We ran vdW-DF2 on pyrite FeS2 (Pa-3) and found that its total magnetic moment is 0.00 μB per formula unit.
When VO2(B) (C2/m) is calculated with DFT (LDA), the total magnetic moment is 0.98 μB per formula unit.
We ran DFT-r2SCAN on Ti₅Fe₄Ir (P4/mmm, tetragonal) and found that its magnetic moment is 2.01 μB/formula unit.
We ran DFT-r2SCAN on B₁₁C₁₂N₉ (Pm, monoclinic) and found that its total spin moment per formula unit is 0.00 μB.
When LaYbAs (P4/nmm, tetragonal) is calculated with r²SCAN+rVV10, the total spin moment per formula unit is 1.3 μB.
We ran DFT (LDA) on MnFePd₆ (P4/mmm, tetragonal) and found that its total magnetic moment is 8.59 μB per formula unit.
When BaNb₂Co₂As₄ (Pmna, orthorhombic) is calculated with DFT-r2SCAN (remark: the magnetic order is undecided), the total spin moment per formula unit is 0.00 μB.
When CuZnTeI (I2₁2₁2₁, orthorhombic) is calculated with DFT-HSE06, the total spin moment per formula unit is 0.00 μB.
When CaBe₂N₂ (P-3m1, trigonal) is calculated with DFT-HSE06, the magnetic moment is 0.00 μB per formula unit.
We ran r²SCAN+U on Zn₂CrSbO₆ (P2₁/m, monoclinic) and found that its magnetic moment is 3.0 μB per formula unit.
When manganese sulfide (P6₃/mmc, hexagonal) is calculated with DFT-PBE, the net moment per formula unit is 0.00 μB.
When LaBiRuO5 (Pnma) is calculated with r²SCAN+rVV10, the magnetic moment is 0.00 μB per formula unit.